Crystal & Symmetry & Theory & Result \\
\hline
SrCa2Zn6 & P6/mmm & r²SCAN & Ca quadrupolar coupling magnitude 0.775 MHz; max. NQR freq. (Ca) 0.166 MHz; V$_{zz}$ at the Zn nucleus 7.35 ×10²¹ V/m²; EFG asymmetry parameter η at the Zn site 0.05; Zn quadrupolar coupling magnitude 21.7 MHz; max. NQR freq. (Zn) 6.50 MHz \\
Zr4TiN5 & I4/m & r²SCAN & T$_{vis}$ of a 10 nm film 65 %; width of the hyperbolic frequency range 0.00 eV; average interband contribution to Im(ε) in the 800–2500 nm range 8.1 \\